Calculated properties

Task: estimate the r2SCAN result for Sc₂In₂C (space group #166).
Answer: volume of the conventional unit cell (hexagonal axes, 15 atoms) 303.3 Å³

Task: estimate the r2SCAN result for Pt7SnGe2 (space group I4/mmm).
Answer: volume of the conventional unit cell (20 atoms) 328.6 Å³

Task: estimate the r2SCAN result for CaAuZn2Si (space group I4mm).
Answer: volume of the conventional unit cell (10 atoms) 186.5 Å³

Task: estimate the r2SCAN result for CaZn₅ (space group #191).
Answer: volume of the conventional unit cell (Z = 1) 102.1 Å³ and volume per atom 17.01 Å³

Q: What does r2SCAN+U give for bonaccordite (Ni₂FeO₂(BO₃))?
A: The volume of the conventional unit cell (Z = 4) is 339.5 Å³ and the volume per atom is 9.430 Å³.

Q: What does r2SCAN give for RbBiS₂ (space group #166)?
A: The volume of the conventional unit cell (hexagonal axes) is 346.4 Å³ and the number of atoms in the cell is 12.

Task: estimate the MS0 result for Ca₂BiBr (space group #166).
Answer: volume of the conventional unit cell (hexagonal axes, 12 atoms) 401.7 Å³

Q: What does LDA give for Ti₃MoN₂ (space group #44)?
A: The volume of the conventional unit cell (Z = 2) is 143.3 Å³.

Q: What does HSE06+D3 give for AlS (space group #166)?
A: The volume of the conventional unit cell (hexagonal axes) is 251.4 Å³ and the number of atoms in the cell is 12.

Q: What does optB88-vdW give for TiPdPtTe3Se3 (space group R3)?
A: The volume of the conventional unit cell (hexagonal axes, Z = 3) is 689.4 Å³ and the volume per atom is 25.53 Å³.

Task: estimate the r2SCAN result for MgF₂ (space group #87).
Answer: volume of the conventional unit cell (24 atoms) 321.6 Å³

Q: What does r2SCAN give for K₂F (space group #194)?
A: The volume of the conventional unit cell (6 atoms) is 192.4 Å³ and the volume per atom is 32.06 Å³.

Task: estimate the LDA result for WMo₂ (space group #164).
Answer: volume of the conventional unit cell (3 atoms) 45.55 Å³ and volume per atom 15.18 Å³

Task: estimate the r2SCAN+rVV10 result for BaMg₂Pt (space group #63).
Answer: volume of the conventional unit cell 422.1 Å³ and number of formula units Z 4

Q: What does PET-OMAD-S+D3(BJ) (machine-learned potential) give for ZnCd3S4 (space group P-43m)?
A: The volume of the conventional unit cell is 180.7 Å³ and the number of formula units Z is 1.

Q: What does r2SCAN give for Mg₂RhPd (space group #225)?
A: The volume of the conventional unit cell is 242.7 Å³ and the number of atoms in the cell is 16.